With DFT-r2SCAN, we obtain for La6Mg23Bi(110) (Fm-3m) a surface energy of 0.89 J/m2.
With DFT-r2SCAN, we obtain for ZnGeTe2(101) (I-42d) (remark: perhaps lowered by a distortion) a surface energy of 0.14 J/m2.
Calculations on IrRh4In5(110) (P4/mmm) (d_slab = 8.8 Å) with DFT-HSE06 (remark: doubtful: it includes the strain energy of another functional's geometry) yield a surface energy of 1.39 J/m2.
With DFT-r2SCAN, we obtain for ε-Fe3Ge(10-10) (top layer FeGe, then 2 Fe) a surface energy of 1.47 J/m2.
Calculations on PrCuGe2(001) (Cmcm) (top layer PrCuGe2, then PrCuGe2) with DFT-r2SCAN yield a surface energy of 0.95 J/m2.
With r²SCAN+rVV10, we obtain for In4Se(121) (I4/m) (remark: perhaps lowered by a distortion) a surface energy of 0.32 J/m2.
With r²SCAN+rVV10, we obtain for GeAsP(001) (P21) (top layer As, then P) a surface energy of 0.22 J/m2.
Calculations on CaTi2SnO6(031) (Amm2) with DFT-r2SCAN yield a surface energy of 1.04 J/m2.